{"compound": "monoclinic C3H10N9NaO5", "space_group": "Pc, monoclinic", "method": "r2SCAN+rVV10", "minimum O–H interatomic distance [angstrom]": 0.97, "minimum N–H interatomic distance [angstrom]": 1.04, "minimum C–N interatomic distance [angstrom]": 1.29, "nearest-neighbour spacing d(N–N) [angstrom]": 1.30, "minimum Na–O interatomic distance [angstrom]": 2.30}
{"compound": "tetragonal AgAlBaGa2", "space_group": "I-4m2, tetragonal", "method": "r2SCAN", "minimum Ag–Ga interatomic distance [angstrom]": 2.69, "minimum Ga–Al interatomic distance [angstrom]": 2.69, "nearest-neighbour spacing d(Ga–Ga) [angstrom]": 2.69, "minimum Ba–Ga interatomic distance [angstrom]": 3.46}
{"compound": "orthorhombic RhSc3Si2Y3", "space_group": "Amm2, orthorhombic", "method": "r2SCAN", "minimum Sc–Rh interatomic distance [angstrom]": 2.74, "minimum Sc–Si interatomic distance [angstrom]": 2.89, "minimum Y–Rh interatomic distance [angstrom]": 2.97, "minimum Y–Si interatomic distance [angstrom]": 3.06}
{"compound": "orthorhombic Ni2Si2Y3", "space_group": "Immm, orthorhombic", "method": "r2SCAN", "nearest-neighbour spacing d(Ni–Ni) [angstrom]": 2.32, "minimum Ni–Si interatomic distance [angstrom]": 2.32, "minimum Y–Ni interatomic distance [angstrom]": 2.79, "minimum Y–Si interatomic distance [angstrom]": 2.99}
{"compound": "NaAg2BiI6", "space_group": "R3", "method": "r2SCAN+rVV10", "minimum Ag–I interatomic distance [angstrom]": 2.99, "minimum Bi–I interatomic distance [angstrom]": 3.08, "minimum Na–I interatomic distance [angstrom]": 3.12}
{"compound": "tetragonal B4LaOs4", "space_group": "P4_2/n, tetragonal", "method": "r2SCAN", "nearest-neighbour spacing d(B–B) [angstrom]": 1.79, "minimum Os–B interatomic distance [angstrom]": 2.14, "minimum La–B interatomic distance [angstrom]": 2.94}
{"compound": "La2MgVO6", "space_group": "R-3", "method": "r2SCAN+U", "minimum V–O interatomic distance [angstrom]": 1.93, "minimum Mg–O interatomic distance [angstrom]": 2.05, "minimum La–O interatomic distance [angstrom]": 2.42}
{"compound": "monoclinic AgAu2Cu2Pd2", "space_group": "C2/m, monoclinic", "method": "r2SCAN", "nearest-neighbour spacing d(Cu–Cu) [angstrom]": 2.62, "minimum Cu–Au interatomic distance [angstrom]": 2.64, "minimum Pd–Cu interatomic distance [angstrom]": 2.68, "minimum Cu–Ag interatomic distance [angstrom]": 2.72}
{"compound": "TiV2Mn3", "space_group": "P4/mmm", "method": "r2SCAN", "minimum V–Mn interatomic distance [angstrom]": 2.53, "minimum Ti–Mn interatomic distance [angstrom]": 2.64}
{"compound": "monoclinic Br4NaRbZn", "space_group": "P2_1/m, monoclinic", "method": "r2SCAN+rVV10", "minimum Zn–Br interatomic distance [angstrom]": 2.37, "minimum Na–Br interatomic distance [angstrom]": 2.90, "minimum Rb–Br interatomic distance [angstrom]": 3.31}
{"compound": "triclinic C12H8Br2CuN4Se2", "space_group": "P-1, triclinic", "method": "r2SCAN+rVV10", "minimum C–H interatomic distance [angstrom]": 1.08, "minimum C–N interatomic distance [angstrom]": 1.33, "minimum N–Se interatomic distance [angstrom]": 1.77, "minimum Cu–N interatomic distance [angstrom]": 1.97, "minimum Cu–Br interatomic distance [angstrom]": 2.42}
{"compound": "V6MnAl", "space_group": "Pm-3", "method": "r2SCAN", "nearest-neighbour spacing d(V–V) [angstrom]": 2.31, "minimum V–Mn interatomic distance [angstrom]": 2.64, "minimum V–Al interatomic distance [angstrom]": 2.66}